Simulation summary

r2SCAN meta-GGA gives SnScCa in P4/nmm a conventional cell volume of 171.8 Å³ and a number of atoms in the cell of 6.
DFT-LDA predicts that ZnSe in R3m has a conventional cell volume (hexagonal axes) of 390.7 Å³ and a number of atoms in the cell of 18.
DFT (PBEsol) gives ZnS in P63mc a conventional cell volume (28 atoms) of 538.0 Å³ and a volume per atom of 19.22 Å³.
r2SCAN+rVV10 gives C9H14BrCl3 in P-1 a unit-cell volume of 548.6 Å³ and a number of atoms in the cell of 54.
r2SCAN meta-GGA predicts that Ni4Ca7Si13 in P4/m has a cell volume (24 atoms) of 420.7 Å³.
r2SCAN+U gives ReNiBi2LaO9 in P21 a conventional cell volume of 382.8 Å³ and a number of atoms in the cell of 28.
optB86b-vdW predicts that Tl2Ca(CO3)2 in P-6m2 has a unit cell volume (Z = 1) of 214.4 Å³.
EAM (force field) gives CoFe3 in Immm a volume of the conventional unit cell of 92.28 Å³ and a number of formula units Z of 2.
r2SCAN meta-GGA predicts that InN in F-43m has a unit cell volume of 124.9 Å³, a number of formula units Z of 4 and a volume per atom of 15.62 Å³.
r2SCAN meta-GGA gives MgCuZn2Se4 in I-42m a conventional cell volume (16 atoms) of 367.9 Å³ and a volume per atom of 22.99 Å³.
DFT (PBEsol) gives CdPd2La2 in P4/mbm a volume of the conventional unit cell of 237.2 Å³ and a number of formula units Z of 2.
DFT (PBE) gives Hf2Zr3S10 in R-3m a cell volume V (hexagonal axes) of 912.9 Å³ and a number of atoms in the cell of 45.
r2SCAN+rVV10 predicts that ZnTeO4 in P21/c has a unit cell volume (Z = 2) of 133.9 Å³.
r2SCAN meta-GGA predicts that Ni4Cu3LaO12 in Im-3 has a unit cell volume of 376.0 Å³ and a number of formula units Z of 2.
r2SCAN+rVV10 predicts that HgCd3O2F4 in Ibca has a volume of the unit cell of 1206 Å³ and a number of formula units Z of 8.
r2SCAN meta-GGA predicts that Mo2NbSi3C6 in P3m1 has a volume of the unit cell of 141.2 Å³ and a number of atoms in the cell of 12.
SCAN gives GaIrTiSr in F-43m a volume of the conventional unit cell of 282.5 Å³ and a number of atoms in the cell of 16.
r2SCAN meta-GGA predicts that PdCaSr in R3m has a cell volume V (hexagonal axes) of 317.7 Å³, a number of atoms in the cell of 9 and a volume per atom of 35.30 Å³.
DFT (PBE) gives Co9Ta2Ti in Cmmm a volume of the conventional unit cell of 283.1 Å³ and a number of atoms in the cell of 24.
r2SCAN meta-GGA gives AlV4MgC2 in P-6m2 a volume of the conventional unit cell (Z = 1) of 100.1 Å³.
rev-vdW-DF2 gives Hf3C in Immm a cell volume V (Z = 2) of 144.2 Å³.
r2SCAN meta-GGA gives MgMnAl9 in P63/mmc a unit cell volume (Z = 2) of 385.7 Å³.
HSE06 hybrid DFT predicts that FeEuGe3 in I4mm (remark: doubtful) has a volume of the unit cell of 198.8 Å³ and a number of atoms in the cell of 10.
r2SCAN meta-GGA gives Sr2ZrRuO6 in I4/m a unit cell volume of 260.9 Å³ and a number of formula units Z of 2.
r2SCAN meta-GGA predicts that Al4NiY2Ge2 in I4/mmm has a conventional cell volume (Z = 2) of 329.6 Å³.
MACE-MPA-0 (machine-learned potential) gives SrPbLa4O8 in Amm2 a unit cell volume (28 atoms) of 501.1 Å³.
r2SCAN meta-GGA gives CuAu-ordered Ga2PAs a cell volume V of 86.75 Å³ and a number of formula units Z of 1.
r2SCAN meta-GGA gives LuCs3Ge3O9 in Cmcm a conventional cell volume (64 atoms) of 1227 Å³ and a volume per atom of 19.17 Å³.
GFN1-xTB (tight binding) gives MoZrSe4 in P-6m2 (remark: doubtful: it relaxed to a cell whose proportions differ from the given one's by over 8%) a cell volume V of 131.7 Å³ and a number of atoms in the cell of 6.
r2SCAN meta-GGA predicts that AlInPAs in Pmm2 has a unit-cell volume of 193.7 Å³ and a number of atoms in the cell of 8.
r2SCAN meta-GGA predicts that MgAu2Sn in P4/mmm has a unit cell volume of 76.88 Å³ and a number of atoms in the cell of 4.
HSE12s predicts that ZnCoMn2 in P4mm (remark: doubtful) has a cell volume V (Z = 1) of 65.63 Å³ and a volume per atom of 16.41 Å³.